When Na₃YPu₂Te₆ (#12) is calculated with r2SCAN+rVV10, the hole mass (at 2° from a) is 0.32 m_e, the hole mass (along b) is 1.1 m_e and the hole mass (at 2° from the normal to the ab plane) is 3.3 m_e.
When InAl₂N₃ (#156) (+2.25% (101̄0) biaxial strain, out-of-plane dimension fixed) is calculated with HISS, the calculated smallest direct gap is 2.639 eV.
When the V_{Hg} defect in AgHg₂AlTe₄ (#121) (at the allowed chemical potentials that minimize its formation energy) is calculated with r2SCAN+rVV10 with HSE06 band edges, the formation energy with Fermi level in mid gap is 0.78 eV.
We ran HSE06 on Fe₂Ir₅ (#71) (remark: not the ground state) and found that its net magnetic moment is 0.94 μB/atom.
We ran r2SCAN on Mg₂Rh₅AlSi₂ (#127) and found that its unscreened plasma energy of free electrons is 3.07 eV, its least unscreened plasma energy over polarisations is 2.30 eV, its lowest plasmon is 20.09 eV, its plasmonic quality −ε1/ε2 at 633 nm is 0.09, its sunlight absorbed by an opaque piece is 45 % and its daylight through a 10 nm film is 33 %.
We ran r2SCAN on Ti₄CrFe₃ (#123) and found that its log moment slope with log volume is 4.97 and its hydrostatic bulk modulus is 178 GPa.
When FrCeCl5 (Immm) is calculated with r2SCAN+U, the electron density of states mass is 41 m_e, the effective density of conduction states at 300 K is 6.6e+21 per cm³, the distance to the next conduction band is 0.00 eV, the hole mass is 5.5 m_e, the hole density of states mass is 8.7 m_e and the effective density of valence states at 300 K is 6.4e+20 per cm³.
When Co3TeO6 (R3) is calculated with r2SCAN+U, the electrons per atom (filled shells, O 2p) is 5.1 and the band centre from the valence band top (filled shells, O 2p) is -3.57 eV.